{"compound": "Br6 In2 Pa1", "space_group": "P2_1/c, monoclinic", "method": "r2SCAN+rVV10", "average Bader volume of In [Å^3]": 30.7, "average Bader volume of Pa [Å^3]": 20.4, "average Bader volume of Br [Å^3]": 38.2}
{"compound": "C24H28LiN8S4Sm", "space_group": "I-4, tetragonal", "method": "r2SCAN+rVV10", "remark": "4f levels left out", "convex hull distance ΔE_hull [meV per atom]": 163, "density ρ [g cm⁻³]": 1.67}
{"compound": "amorphous Si0.52B0.25Zr0.23O1.88", "method": "r2SCAN+rVV10", "remark": "a learned potential made the glass", "harmonic lattice specific heat C_V at 100 K [J/(g K)]": 0.245, "harmonic lattice specific heat C_V at 150 K [J/(g K)]": 0.373, "harmonic lattice specific heat C_V at 200 K [J/(g K)]": 0.479, "harmonic lattice specific heat C_V at 250 K [J/(g K)]": 0.567, "harmonic lattice specific heat C_V at 300 K [J/(g K)]": 0.641, "harmonic lattice specific heat C_V at 400 K [J/(g K)]": 0.752}
{"compound": "K1 Na1 S3 Zr1", "space_group": "C2/c, monoclinic", "method": "r2SCAN+rVV10 shifted to the HSE06 gap", "RI at 589 nm (vibration direction 26° from a)": 2.16, "refractive index n_b at 589 nm": 2.38, "refractive index at 12° from [001] at a wavelength of 589 nm": 2.38}